Formula  Space group  Method  Result
MgO  Fm-3m  rigid-ion Morse (force field)  conventional cell volume 76.24 Å³; number of formula units Z 4
C16H13NO  No. 2  r2SCAN+rVV10  volume of the unit cell 561.7 Å³; number of formula units Z 2; volume per atom 9.060 Å³
Ti2MoNi  No. 123  MACE-MPA-0 (machine-learned potential)  unit cell volume 59.34 Å³; number of atoms in the cell 4
CdHg2Zn2Te5  R3m  PET-OMAD-S (machine-learned potential)  cell volume (hexagonal axes, 30 atoms) 955.8 Å³
Fe3Ga  No. 223  PBE  volume of the conventional unit cell (8 atoms) 97.60 Å³
BiScTe3  No. 160  r2SCAN+D3(BJ)  volume of the unit cell (hexagonal axes) 472.2 Å³; number of atoms in the cell 15; volume per atom 31.48 Å³
ZrTi2Bi  No. 63  r2SCAN  unit cell volume 324.6 Å³; number of formula units Z 4
LiNbO3-type ZnGeO3  No. 161  PBEsol  cell volume V (hexagonal axes, Z = 6) 287.5 Å³
B1 BaO  -  rigid-ion Morse (force field)  unit cell volume (8 atoms) 166.5 Å³
WAlGe  I4mm  r2SCAN+SOC  unit cell volume 89.93 Å³; number of atoms in the cell 6
K2MnNiF8  P21/c  PBE+U  conventional cell volume (Z = 2) 358.6 Å³
PbSi3CGe3  Amm2  LDA  cell volume 291.6 Å³; number of formula units Z 2
Ta2NbVC2  No. 156  PET-OMat-S (machine-learned potential)  unit cell volume (Z = 2) 159.8 Å³
CsLaHf2O6  P4/mmm  MACE-MPA-0 (machine-learned potential)  cell volume (10 atoms) 144.9 Å³
Ba2TiSnO6  No. 225  PBE  cell volume (40 atoms) 551.7 Å³
Ge2ScBi3Se4Te4  No. 25  MACE-MPA-0 (machine-learned potential)  cell volume V (14 atoms) 431.1 Å³